Simulation summary

We ran HSE06 hybrid DFT on LiNb13O33 [#12] and found that its volume of the conventional unit cell is 1308 Å³ and its number of atoms in the cell is 94.
When BInO2 [#167] is calculated with r2SCAN meta-GGA, the unit cell volume (hexagonal axes, 72 atoms) is 1165 Å³ and the volume per atom is 16.18 Å³.
We ran DFT (PBEsol) on Nb4W5 [#139] and found that its unit cell volume (18 atoms) is 294.6 Å³ and its volume per atom is 16.36 Å³.
When C2Cs [#139] is calculated with r2SCAN meta-GGA, the conventional cell volume (6 atoms) is 178.5 Å³.